Computed values

## orthorhombic KB₃N₂H₁₂ in Cmcm, orthorhombic
r2SCAN meta-GGA results
size of the N NMR quadrupolar coupling C_Q: 1.47 MHz
highest nuclear quadrupole resonance frequency of nitrogen: 1.38 MHz

## V2MoRu in P4/mmm
r2SCAN meta-GGA results
size of the Mo NMR quadrupolar coupling C_Q: 2.75 MHz
highest nuclear quadrupole resonance frequency of molybdenum: 0.825 MHz
EFG V_zz (Ru): 6.28 ×10²¹ V/m²
(V_xx − V_yy)/V_zz at the Ru site: 0.00
size of the Ru NMR quadrupolar coupling C_Q: 69.8 MHz
highest nuclear quadrupole resonance frequency of ruthenium: 20.9 MHz

## tetragonal CmZnSbO in P4/nmm, tetragonal
r2SCAN meta-GGA results
size of the Sb NMR quadrupolar coupling C_Q: 76.1 MHz
highest nuclear quadrupole resonance frequency of antimony: 22.8 MHz
EFG V_zz (O): -0.35 ×10²¹ V/m²
(V_xx − V_yy)/V_zz at the O site: 0.00
size of the O NMR quadrupolar coupling C_Q: 0.218 MHz
highest nuclear quadrupole resonance frequency of oxygen: 0.065 MHz

## orthorhombic Ba₂Cu₂Al in Immm, orthorhombic
r2SCAN meta-GGA results
size of the Cu NMR quadrupolar coupling C_Q: 18.9 MHz
highest nuclear quadrupole resonance frequency of copper: 10.1 MHz
EFG V_zz (Al): 1.53 ×10²¹ V/m²
(V_xx − V_yy)/V_zz at the Al site: 0.83
size of the Al NMR quadrupolar coupling C_Q: 5.43 MHz
highest nuclear quadrupole resonance frequency of aluminum: 1.48 MHz

## tetragonal SrMgIrGe₂ in I4̄m2, tetragonal
r2SCAN meta-GGA results
size of the Mg NMR quadrupolar coupling C_Q: 2.54 MHz
highest nuclear quadrupole resonance frequency of magnesium: 0.763 MHz
EFG V_zz (Ge): 7.38 ×10²¹ V/m²
(V_xx − V_yy)/V_zz at the Ge site: 0.56
size of the Ge NMR quadrupolar coupling C_Q: 35.0 MHz
highest nuclear quadrupole resonance frequency of germanium: 5.68 MHz

## ZrTiCo2 in P4/mmm
r2SCAN meta-GGA results
size of the Ti NMR quadrupolar coupling C_Q: 3.05 MHz
highest nuclear quadrupole resonance frequency of titanium: 0.655 MHz
EFG V_zz (Co): -0.19 ×10²¹ V/m²
(V_xx − V_yy)/V_zz at the Co site: 0.00
size of the Co NMR quadrupolar coupling C_Q: 1.98 MHz
highest nuclear quadrupole resonance frequency of cobalt: 0.424 MHz

## monoclinic SrCaGaGeN in P2₁/m, monoclinic
r2SCAN meta-GGA results
size of the Ca NMR quadrupolar coupling C_Q: 1.52 MHz
highest nuclear quadrupole resonance frequency of calcium: 0.306 MHz
EFG V_zz (Ga): 17.1 ×10²¹ V/m²
(V_xx − V_yy)/V_zz at the Ga site: 0.37
size of the Ga NMR quadrupolar coupling C_Q: 70.8 MHz
highest nuclear quadrupole resonance frequency of gallium: 36.2 MHz

## orthorhombic AgBiSBr₂ in Cmcm, orthorhombic
r²SCAN+rVV10 results
size of the Br NMR quadrupolar coupling C_Q: 88.1 MHz
highest nuclear quadrupole resonance frequency of bromine: 46.1 MHz

## rhombohedral ScMgZn₁₇ in R3m, rhombohedral
r2SCAN meta-GGA results
size of the Mg NMR quadrupolar coupling C_Q: 3.63 MHz
highest nuclear quadrupole resonance frequency of magnesium: 1.09 MHz

## monoclinic FeSiB in C2/m, monoclinic
r2SCAN meta-GGA results
size of the B NMR quadrupolar coupling C_Q: 0.682 MHz
highest nuclear quadrupole resonance frequency of boron: 0.343 MHz

## Y3ONS2 in C2/m
r2SCAN meta-GGA results
size of the N NMR quadrupolar coupling C_Q: 0.857 MHz
highest nuclear quadrupole resonance frequency of nitrogen: 0.713 MHz

## tetragonal Ru₂AlSn in P4/mmm, tetragonal
r2SCAN meta-GGA results
size of the Al NMR quadrupolar coupling C_Q: 1.20 MHz
highest nuclear quadrupole resonance frequency of aluminum: 0.359 MHz
EFG V_zz (Sn): -1.83 ×10²¹ V/m²
(V_xx − V_yy)/V_zz at the Sn site: 0.00